- monoclinic NpFe₂Na₂O₆ [Cm]: r2SCAN+U formation energy from the elements -2.24 eV atom⁻¹
- hexagonal Zn₂NiCa₂P₃ [P6₃/mmc]: r2SCAN formation energy from the elements -0.90 eV atom⁻¹
- tetragonal Pd₆SbTe₂ [I4mm]: HSE06 formation energy from the elements -0.55 eV atom⁻¹
- tetragonal CuZrY₄ [P4/mmm]: LDA formation energy from the elements -0.03 eV atom⁻¹
- pseudobrookite TiGa₂O₅: HSEsol formation energy from the elements -2.48 eV atom⁻¹
- orthorhombic Ba₄B₁₁O₂₀F [Cmc2₁]: optB86b-vdW formation energy from the elements -2.83 eV atom⁻¹
- monoclinic V₂Eu₃O₈ [C2]: r2SCAN formation energy from the elements -3.10 eV atom⁻¹
- O3-VLiO₂: PBE+D3 formation energy from the elements -2.31 eV atom⁻¹
- Ti5Cr3 [P4/mmm]: RPA@r2SCAN formation energy from the elements 0.11 eV atom⁻¹
- hexagonal Ni₃Mo [P6₃/mmc]: BLYP (remark: doubtful: it includes the strain energy of another functional's geometry) formation energy from the elements 0.01 eV atom⁻¹
- La3Ir2 [R-3]: PBEsol formation energy from the elements -0.60 eV atom⁻¹
- orthorhombic Al₅Mn₂Ge₅ [Cmcm]: r2SCAN formation energy from the elements -0.03 eV atom⁻¹